{"compound": "Mg2GeO4", "space_group": "No. 227", "system": "ion: H, by: interstitial, directions: 3", "method": "a learned potential (on structures that it relaxed and DFT didn't)", "migration barrier for interstitial H in all three directions, by a learned potential [eV]": 0.208}